Simulation summary

* hexagonal GeSb4Te7: rVV10 volume of the conventional unit cell (12 atoms) 397.4 Å³
* ScCdGa (P-6m2): PBEsol unit cell volume 57.06 Å³, number of formula units Z 1, volume per atom 19.02 Å³
* KTaO2 (P6_3/mmc): LDA unit cell volume 95.71 Å³, number of atoms in the cell 8
* Sr2PtO4 (Cmmm): r2SCAN unit-cell volume (Z = 2) 237.0 Å³
* Mn2Rh4SnGe (P4/mmm): r2SCAN unit cell volume 116.2 Å³, number of formula units Z 1
* B3N2As (I-4m2): PBEsol cell volume (12 atoms) 97.16 Å³, volume per atom 8.096 Å³
* KLi2SbSe4 (I-42m): mBEEF unit cell volume 446.9 Å³, number of atoms in the cell 16
* NiTaO4 (Cmmm): PBE unit cell volume (12 atoms) 131.8 Å³, volume per atom 10.98 Å³
* Sr6Cr2RuO12 (C2/m): r2SCAN cell volume (Z = 2) 553.6 Å³, volume per atom 13.18 Å³
* PbS (Pnma): HSE06+D3 volume of the conventional unit cell 199.5 Å³, number of atoms in the cell 8
* NiCu3Al3 (R3m): SevenNet-0 (machine-learned potential) unit cell volume (hexagonal axes, Z = 3) 277.5 Å³, volume per atom 13.21 Å³
* Sr2Ca2Mg (I4/mmm): r2SCAN cell volume V 434.2 Å³, number of atoms in the cell 10
* TaWSi4 (Cmmm): PBEsol cell volume (12 atoms) 166.5 Å³
* Sc2V2NiAg (P4/mmm): PBEsol unit cell volume (Z = 1) 95.48 Å³
* Ce2PdZnO6 (R-3): PBEsol unit-cell volume (hexagonal axes, 30 atoms) 362.5 Å³
* L21 TaFe2Al: LDA cell volume V (16 atoms) 195.6 Å³
* fluorite-type Al2Cu (Fm-3m): PET-MAD-S 1.6 (machine-learned potential) cell volume V 191.2 Å³, number of formula units Z 4
* La4RhAu2In (R-3m): PET-MAD-S 1.6 (machine-learned potential) unit cell volume (hexagonal axes, 24 atoms) 630.3 Å³, volume per atom 26.26 Å³
* HfSi2C3 (P3m1): rev-vdW-DF2 conventional cell volume (6 atoms) 70.12 Å³, volume per atom 11.69 Å³
* AgSiBS4 (I-4): r2SCAN unit cell volume (Z = 2) 261.2 Å³, volume per atom 18.66 Å³
* RbMnMoF6 (F-43m): PBE unit cell volume (Z = 4) 596.9 Å³, volume per atom 16.58 Å³
* LaMo2SbO9 (C2/c): r2SCAN cell volume 1779 Å³, number of formula units Z 8, volume per atom 17.11 Å³
* YNi3Al2 (Cmmm): BEEF-vdW unit cell volume (12 atoms) 182.0 Å³
* BiCmCl6 (P-3): r2SCAN+D4 unit-cell volume (16 atoms) 398.6 Å³